At the PBE0 level, Mg8O32P8PrSr3 (space group #143) (remark: 4f levels left out) shows a computed bandgap energy of 1.65 eV.